Calculated properties

cubic Sc2O3 in Ia-3, interstitial Fe by HSE (remark: further charges may be stable) → transition level below conduction band (+4/+3) 5.34 eV, transition level below conduction band (+3/+2) 3.95 eV